DFT results

| Compound | Space group | System | Functional | Remark | Result |
|---|---|---|---|---|---|
| orthorhombic PtLa | Cmcm | - | r2SCAN meta-GGA | - | transport spin polarization (negative if minority spins dominate) 0.0 %; minimum plasma energy ħω_p over all directions 4.36 eV; ωp (maximum over directions) 6.07 eV; ρλ product 11.3 10⁻¹⁶ Ω m²; minimum ρλ over the transport axes 8.5 10⁻¹⁶ Ω m²; resistivity scaling figure of merit ρ0 × λ (worst axis) 16.3 10⁻¹⁶ Ω m² |
| monoclinic HoTaO4 (holmium orthotantalate) | P2/c | (11-1)-oriented surface | r2SCAN meta-GGA | - | specific surface energy 1.01 J/m2 |
| rhombohedral AcCs2Se2 | R-3m | compare: mixture | BEEF-vdW | - | formation energy calculated with the BEEF-vdW functional -1.448 eV atom⁻¹; BEEF-vdW ensemble standard deviation of the formation energy 0.123 eV atom⁻¹; ensemble uncertainty of the reaction energy for formation from the competing phases 16 meV atom⁻¹; ensemble fraction with E < E(competing-phase mixture) 1 % |
| hexagonal DyGaO3 (dysprosium orthogallate) | P6_3cm | - | HSE06 hybrid DFT | 4f levels left out | calculated smallest direct band-gap energy Eg,dir 4.75 eV |
| rhombohedral MoPo3O9 | R-3 | - | r2SCAN, of the electrons alone, at long wavelengths | - | birefringence 0.223; n 2.563 |
| hexagonal LaCa2N2 | P6_3/mmc | - | r2SCAN+rVV10 | - | formation energy per atom -1.17 eV atom⁻¹ |
| triclinic NbS2ICl | P-1 | - | optB86b-vdW | - | volume per atom 25.0 Å³/atom |
| orthorhombic ReOCl2 | Immm | - | r2SCAN+rVV10 | - | ρ 6.13 g/cm^3; decomposition energy (negative if stable) 73 meV atom⁻¹; cohesive energy 4.50 eV atom⁻¹; D(EF) 0.42 per eV per atom |